First-principles data

Calculations on tetragonal AgZn<sub>2</sub>GaS<sub>4</sub> [#121] with ensemble Monte Carlo (on r²SCAN's valleys corrected by HSE06) yield an average electron velocity over the first 50 nm at 20 kV/cm of 0.75 10⁷ cm/s and an electron v<sub>d</sub> (20 kV/cm) of 0.90 10⁷ cm/s.